Computed values

## Zr$_{6}$Ni$_{20}$P$_{13}$ in P$\bar{6}$, hexagonal
r²SCAN results
reflectance at 450 nm: 45 %
reflectance at 550 nm: 46 %
reflectance at 633 nm: 50 %
reflectance at 650 nm: 50 %

## Co$_{2}$Pt$_{4}$Ni$_{3}$ in C2/m, monoclinic
PET-OMat-S (machine-learned potential) results
volume: 13.1 Å3/atom

## Y-Al-Bi compound Y5AlBi2 in Pbam
r2SCAN+rVV10 results
intraband plasma frequency: 1.75 eV
v$_{F}$,rms: 2.62 ×10⁵ m/s
bulk resistivity × electron mean free path: 45.5 ×10⁻¹⁶ Ω m²
minimum plasma frequency: 1.20 eV
maximum plasma frequency: 2.16 eV
electrical resistivity times electron mean free path (ρ·λ) for transport along the best axis: 31.5 ×10⁻¹⁶ Ω m²

## Cr4ZnGaN2 in P-6m2
r²SCAN results
incompressibility: 142 GPa

## Cu$_{2}$MnGaS$_{4}$ in I$\bar{4}$2m, tetragonal
r²SCAN results
color coordinate L*: 48
redness (a*): -1
b*: -12
C*: 12

## Nb$_{3}$WPt$_{2}$Al$_{6}$ in R3m, rhombohedral
BLYP results
density of electronic states g(E) within roughly 0.4 eV on either side of the Fermi level: 0.415 states/eV per atom

## Sc$_{11}$Ru$_{4}$ in Fm$\bar{3}$m, cubic
r²SCAN results
color coordinate L*: 77
redness (a*): -1
b*: -1
C*: 1

## CaWSbO$_{6}$ in C2/c, monoclinic
r2SCAN+U results
AFM–PM transition temperature T$_{N}$: 21 K
magnetic transition temperature (MFA): 43 K
Curie–Weiss temperature: -42 K
energy width of the spin-wave spectrum: 22 meV
spin-wave velocity v$_{sw}$ (maximum): 16 km/s
minimum spin-wave velocity: 1.4 km/s

## Rb2NpI4Cl2 in C2/m
r2SCAN+rVV10 results
enthalpy of formation: -1.73 eV/atom

## Y$_{2}$Ni$_{2}$Cu in Immm, orthorhombic
HSE06 results
enthalpy of formation: -0.38 eV/atom

## In$_{7}$Te$_{10}$ in R32, rhombohedral, at 600 K
r2SCAN+rVV10 results
percentage ratio of third-order to harmonic forces under classical thermal sampling: 29
percentage contribution of four-phonon processes to the scattering of heat-carrying phonons: 34
coherence contribution to lattice thermal conductivity in percent: 38

## CoTiTeO$_{6}$ in P$\bar{3}$1c, trigonal
r2SCAN+U results
enthalpy of formation: -1.89 eV/atom

## Hg$_{3}$ZnTe$_{4}$ in Amm2, orthorhombic, at 2 GPa
Stillinger-Weber (force field) results
volume: 30.9 Å3/atom

## Ti$_{4}$SnS$_{10}$ in C2/m, monoclinic, +3.6% biaxial strain in the (001) plane, other dimensions held
HSE06+D3 results
theoretical VBM–CBM gap: 1.09 eV

## Na2BeSiO4 in P21/c, self-trapped hole
r²SCAN results
energy gain of the trapped state over the delocalized state: 1.04 eV
trap level above the valence band edge: 2.43 eV
energy cost of the lattice distortion: 1.39 eV
hopping energy barrier E$_{hop}$: 0.35 eV

## Ge$_{5}$S$_{2}$Se$_{3}$ in I4/mmm, tetragonal
r²SCAN results
lowest ω$_{opt}$(Γ) (< 0 if imaginary): -142.5 cm^-1